First-principles data

At the r²SCAN+SOC level, conduction electrons in Ba3P4O13 (space group P-1, no. 2) shows a Seebeck coefficient at 900 K (doping 1e+18 per cm³) of -549 μV/K, a Seebeck coefficient at 900 K (doping 1e+19 per cm³) of -352 μV/K and a Seebeck coefficient at 900 K (doping 1e+20 per cm³) of -166 μV/K.
According to r2SCAN, the strontium yttrium osmium bromide SrY6OsBr12 (space group R-3, no. 148) has a Curie temperature of 39 K, a mean field temperature of 177 K, a Curie Weiss temperature of 170 K and a magnon bandwidth of 336 meV.